ZnMoN$_2$ (space group P6$_3$mc, No. 186) by r²SCANh → heat of formation -0.42 eV/atom
ordered BeTe$_{0.25}$Se$_{0.75}$ (space group R3m, No. 160) by r²SCAN+rVV10 → magnetization M 0.00 μB/atom
Nd$_3$Au$_3$Bi$_4$ (space group I$\bar{4}$3d, No. 220), at 300 K by r²SCAN+rVV10 → frequency ω at which the normalized cumulative κ$_L$ reaches 90% 57 1/cm
AlInSe2 (space group Cm) by PBEsol (remark: doubtful: it relaxed to a cell whose proportions differ from the given one's by over 8%) → VRH shear modulus G 29.41 GPa, VRH-averaged elastic modulus E 74.10 GPa, C$_{11}$ 93.06 GPa, C$_{12}$ 33.52 GPa, C$_{13}$ 29.35 GPa, C$_{33}$ 92.41 GPa
Sr$_3$Pd (space group Cmcm, No. 63) by r²SCAN+rVV10 → volume 38.7 Å3/atom
zinc-blende InP (space group F-43m), Be on In's site next to Zn on In's site by HSE06 (remark: the host may rearrange around Be_In–Zn_In(0)) → pairing energy for Fermi level at the valence band maximum (positive = bound) 0.46 eV, pairing energy for neutral defects (positive = bound) 0.46 eV
Y$_4$AlSn$_3$ (space group Pmm2, No. 25) by r²SCAN → Sn 5p electron count per atom (filled states) 3.0, centre of gravity of the occupied Sn 5p states with respect to the Fermi energy -2.52 eV
Sr2La2Mn3AlSi4B12 (space group C2) by r²SCAN → energy change from FM to the most stable non-FM ordering -103 meV per magnetic atom